DFT results

1. Ag3PO4 [P-3m1], -0.5% uniaxial strain along [11-20]: PET-OMAD-S (machine-learned potential) lowest optical phonon frequency at Γ (imaginary shown as negative) 47.88 1/cm
2. CsSnSe₃ [P1̄, No. 2], vacant Se site, site 2i at 0.19 0.62 0.61: r2SCAN+rVV10 with HSE06 band edges (remark: further charges may be stable; From another starting structure this defect rearranged the whole cell, so a lower form exists, its energies are upper limits, and its levels may be wrong) no. of unpaired e⁻ (charge +2) 0.00, no. of unpaired e⁻ (charge 0) 0.00, no. of unpaired e⁻ (charge -1) 1, no. of unpaired e⁻ (charge -2) 0.00
3. MnCr₂Te₆ [C2/m, No. 12]: r2SCAN+rVV10 plasma energy ħω_p 3.53 eV, Fermi-surface rms average of vF 6.13 ×10⁵ m/s, bulk resistivity × electron mean free path 25.2 ×10⁻¹⁶ Ω m², minimum plasma energy ħω_p 2.78 eV, largest intraband plasma frequency 4.17 eV, product of resistivity and electron mean free path along the most favourable axis 18.0 ×10⁻¹⁶ Ω m²
4. Y₃GeTe₂ [Immm, No. 71]: r2SCAN+rVV10 avg. Bader charge (Y) 1.70 e, avg. Bader charge (Ge) -2.17 e, avg. Bader charge (Te) -1.47 e
5. MgZrZn₄ [P6/mmm, No. 191]: DFT (r2SCAN) 4d orbital population per Zr atom (occupied states) 4.1, normalized first moment of the occupied Zr 4d projected density of states about EF -1.95 eV, 3d orbital population per Zn atom (occupied states) 10, normalized first moment of the occupied Zn 3d projected density of states about EF -7.47 eV
6. SrAgBi [P63/mmc], electrons: r2SCAN with spin–orbit coupling (remark: The undoped crystal's own electrons and holes change the coefficient by 10 μV/K or more up to 10²⁰ per cm³ at 300 K, up to 10²⁰ at 600 K and up to 10²⁰ at 900 K, and the second set's often at heavier doping and lower temperature too. Those values hang on the overlap, and on giving electrons and holes the same relaxation time. r2SCAN can close a real gap) absolute Seebeck coefficient S(T = 900 K) at doping level N = 1e+18 cm⁻³ -81 μV/K, absolute Seebeck coefficient S(T = 900 K) at doping level N = 1e+19 cm⁻³ -88 μV/K, absolute Seebeck coefficient S(T = 900 K) at doping level N = 1e+20 cm⁻³ -134 μV/K, absolute Seebeck coefficient S(T = 900 K) at doping level N = 1e+21 cm⁻³ -86 μV/K
7. Hf₅ScRu₄Ni₂ [I4/mmm, No. 139]: DFT (PBEsol) average volume per atom 16 Å³ per atom
8. HfRuSb [F-43m]: DFT (r2SCAN) density of states at the Fermi energy including spin-orbit interaction 1.15 per eV per atom